Simulation summary

Compound & Symmetry & Case & Functional & Remark & Double donor level (+/2+) above E$_{v}$ [eV] & Double donor level (+/2+) below E$_{c}$ [eV] & Donor level (0/+) above E$_{v}$ [eV] & Donor level (0/+) below E$_{c}$ [eV] \\
\hline
ordered In$_{0.5}$Al$_{0.5}$Sb & #115 & Sb antisite on the In site (Sb$_{In}$) & DFT-HSE06 & further charges may be stable & 0.38 & 0.88 & 0.74 & 0.52 \\